DFT results

Crystal & Symmetry & Functional & Heat capacity at constant volume (50 K) [J/(mol K)] & Heat capacity at constant volume (100 K) [J/(mol K)] & Heat capacity at constant volume (200 K) [J/(mol K)] & Heat capacity at constant volume (298 K) [J/(mol K)] & Heat capacity at constant volume (600 K) [J/(mol K)] & Heat capacity at constant volume (1000 K) [J/(mol K)] \\
\hline
Mg2ZnMoN4 & I-42m & DFT (r2SCAN) & 16.0 & 52.0 & 109.6 & 143.2 & 181.6 & 192.8 \\
GdCuOSe & P4/nmm & DFT (r2SCAN) & 34.4 & 60.8 & 82.0 & 90.0 & 97.2 & 98.8 \\